DFT results

1. kesterite-type Cu$_{2}$GeTe$_{4}$Zn, p-type carriers: HSE06 with spin–orbit coupling peak relaxation-time-normalized power factor at 300 K 4.6 ×10¹⁰ W/(m K² s), peak relaxation-time-normalized power factor at 600 K 15 ×10¹⁰ W/(m K² s), peak relaxation-time-normalized power factor at 900 K 32 ×10¹⁰ W/(m K² s)